Simulation summary

fluorite-type PtAl$_{2}$ [Fm$\bar{3}$m], -2.4% axial strain in the [001] direction
functional: LAK
calculated band gap: 0.00 eV
observed: unstrained PtAl2 (Fm-3m): band gap = 0 eV (a metal, no gap)